* Mg₃Y₂Si₃N₈ (Pm): r²SCAN lattice constant a 4.821 Å, lattice constant b 6.539 Å, lattice constant c 6.139 Å
* MgRuO₄ (Pnc2), T = 300 K: r²SCAN frequency below which heat is carried (50%) 87 cm-1, frequency below which heat is carried (90%) 220 cm-1
* Ba3Ge6O12N2 (P-3), at 600 K: r²SCAN lattice thermal conductivity (a) 1.3 W/(m K), lattice thermal conductivity (b) 1.3 W/(m K), lattice thermal conductivity (c) 0.78 W/(m K)
* Pt₄Zn₃Ge₄ (R3̄m): r²SCAN density 11.25 g/cm³, energy above competing phases 26 meV/atom, cohesive energy 4.28 eV/atom, states at Fermi level 0.30 per eV per atom